DFT results

[HSE06] orthorhombic Sr2IrP (space group Amm2, #38): calculated energy gap = 0.00 eV
[r2SCAN] rhombohedral NaCd2Zn2P3 (space group R-3m, #166): mean Bader charge on sodium atoms = 0.85 e, mean Bader charge on cadmium atoms = 0.66 e, mean Bader charge on zinc atoms = 0.57 e, mean Bader charge on phosphorus atoms = -1.10 e
[r2SCAN] orthorhombic FeAsP (space group Pmn21, #31): enthalpy of formation = -0.27 eV per atom
[r2SCAN+rVV10] Rb2DyHoTe4 (space group P2/m): mh* along a = 0.37 m0, hole effective mass along the b axis = 0.37 m0, hole effective mass perpendicular to the ab plane = 2.5 m0
[r2SCAN+rVV10 with HSE06 band edges] rutile-type RuO2(100)/rhombohedral MoS2(0001) contact (remark: this method failed a lab check: a barrier's change between two metals on one substrate): electron Schottky barrier = 1.15 eV, hole Schottky barrier = 0.265 eV
[r2SCAN] orthorhombic Ca5MgZn6 (space group Immm, #71): minimum magnesium–zinc bond distance d_min = 2.91 Å, minimum calcium–zinc bond distance d_min = 3.03 Å
[LDA] tetragonal vanadyl phosphate (space group P4/nmm, #129), initial structure: P4/n (remark: doubtful: it includes the strain energy of another functional's geometry): enthalpy of formation = -2.57 eV per atom; vs expt.: VPO5 (phase not stated): formation enthalpy = -1658.5 kJ/mol, or -2.4556 eV/atom (298 K)
[r2SCAN+U+rVV10 shifted to the HSE06 gap] trigonal RbNiIrCl6 (space group P312, #149): static index of refraction (electronic only) = 1.83, ε_inf = 3.35, optical constant n at 589 nm = 1.87, Δn (long-wavelength limit) = 0.053, birefringence Δn at 589 nm = 0.066, Abbe number Vd = 26
[WC] hexagonal LaZn2 (space group P6/mmm, #191): calculated energy gap = 0.00 eV
[optB86b-vdW] tetragonal Sb2Te2I (space group I4/mmm, #139): crystallographic density Dx = 5.91 g/cm³, signed distance to the hull of all other phases (positive above) = 77 meV atom⁻¹, total DOS at the Fermi energy = 0.28 per eV per atom
[r2SCAN] Sc2BiP (space group R-3m): crystallographic density Dx = 6.07 g/cm³, signed distance to the hull of all other phases (positive above) = 46 meV atom⁻¹, cohesive energy per atom = 4.66 eV per atom, total DOS at the Fermi energy = 0.27 per eV per atom
[LDA] monoclinic LiH3SO (space group C2/m, #12) (remark: doubtful: it includes the strain energy of another functional's geometry): enthalpy of formation = -0.97 eV per atom
[PET-MAD-S 1.6 (machine-learned potential)] trigonal Ga5AlP4As2 (space group P3m1, #156) (remark: without LO-TO splitting): highest Γ-point phonon frequency = 467 cm⁻¹
[r2SCAN] monoclinic Mn4FeC2 (space group C2, #5): minimum manganese–carbon bond distance d_min = 2.00 Å, minimum iron–carbon bond distance d_min = 2.02 Å
[r2SCAN] orthorhombic MnFe14Co (space group Cmmm, #65): plasma energy ħω_p = 5.53 eV, square root of the mean-square Fermi velocity = 4.89 ×10⁵ m/s, product of resistivity and mean free path = 10.5 ×10⁻¹⁶ Ω m², smallest principal plasma frequency = 5.48 eV, ħω_p (max) = 5.59 eV, ρλ product along the best axis = 9.36 ×10⁻¹⁶ Ω m²
[BEEF-vdW] tetragonal ordered GaP0.75Sb0.25 (space group I-42m, #121): enthalpy of formation = -0.32 eV per atom
[HSE06] tetragonal ordered Cd0.5Zn0.5S (space group P-4m2, #115), (100) surface plane, slab thickness = 13.8 Å: calculated minimum vertical band gap = 2.741 eV
[LDA] tetragonal ordered Cd0.6Zn0.4Te (space group I-4m2, #119): enthalpy of formation = -0.22 eV per atom
[PET-OMat-S (machine-learned potential)] tetragonal LaOsSi3 (space group I4mm, #107), (001) biaxial strain, ε = -3%: wavenumber of the lowest-lying optical phonon at the Brillouin zone centre (negative if imaginary) = 119.0 cm⁻¹
[r2SCAN+rVV10] tetragonal Rb2CaEuBi2 (space group P-4m2, #115): centroid of the occupied Bi 6s PDOS (E_VBM = 0) = -10.32 eV, 6p orbital population per Bi atom (occupied states) = 4.4, centroid of the occupied Bi 6p PDOS (E_VBM = 0) = -1.73 eV
[r2SCAN] MgAcReO6 (space group P312), (11-20) surface, 10.5 Å film: E_vac − E_CBM = 5.30 eV
[r2SCAN+rVV10] monoclinic Tl2MgSnCl6 (space group P21/c, #14): electric field gradient Vzz at Tl = -3.78 ×10²¹ V/m², (Vxx − Vyy)/Vzz at the Tl site = 0.55, electric field gradient Vzz at Mg = -0.093 ×10²¹ V/m², (Vxx − Vyy)/Vzz at the Mg site = 0.28, magnitude of the Mg quadrupole coupling constant = 0.448 MHz, maximum magnesium nuclear quadrupole resonance (NQR) frequency = 0.133 MHz
[r2SCAN] tetragonal GdAg2Si2 (space group I4/mmm, #139): G = 59.4 GPa, E = 150 GPa, Poisson's ratio ν = 0.26, crystallographic density Dx = 7.68 g/cm³, modulus of hydrostatic compression = 104 GPa, AU = 0.14
[r2SCAN] Ti2MnPt (space group Fm-3m): Im ε_inter at ħω = 3 eV = 12, Im ε_inter at ħω = 5 eV = 11